First-principles data

According to DFT-r2SCAN, Zr6MnRu5 (space group Immm) has a cell volume of 410.9 Å³ and a number of atoms in the cell of 24.
According to DFT-PBEsol, triclinic C6 Hf2 V7 (space group P1, triclinic) has a unit cell volume of 163.4 Å³ and a number of formula units Z of 1.
According to r2SCAN+rVV10, hexagonal Cd1 Cs6 S4 (space group P6_3mc, hexagonal) has a unit-cell volume (22 atoms) of 824.3 Å³.
At the r2SCAN+rVV10 level, trigonal Hf3 Pd1 Pt2 Sn3 (space group P3m1, trigonal) shows a unit cell volume (Z = 1) of 189.0 Å³.
At the DFT-PBEsol level, trigonal Pb1 Si5 (space group P3m1, trigonal) shows a conventional cell volume (Z = 1) of 136.3 Å³.
At the EAM (force field) level, monoclinic Co3 Pt2 (space group C2/m, monoclinic) shows a volume of the conventional unit cell (Z = 2) of 124.6 Å³.
At the r2SCAN+rVV10 level, monoclinic As1 Na1 Te2 (space group C2/c, monoclinic) shows a conventional cell volume of 486.9 Å³ and a number of formula units Z of 4.
At the r2SCAN+rVV10 level, hexagonal Au3 Rb2 Te3 (space group P-62m, hexagonal) shows a cell volume V (8 atoms) of 293.5 Å³.